DFT results

Sc4N (space group Cmce) by PBEsol -> unit cell volume 380.6 Å³, number of formula units Z 4, volume per atom 19.03 Å³
PdPt5Zn6 (space group P2/m, no. 10) by r2SCAN -> unit cell volume 169.3 Å³, number of atoms in the cell 12
CuZn2AlSi2O8 (space group R3, no. 146) by HSE06 -> unit cell volume (hexagonal axes) 1549 Å³, number of atoms in the cell 126
CuPt-ordered In0.5Al0.5P by PBEsol -> unit cell volume (hexagonal axes, 12 atoms) 273.7 Å³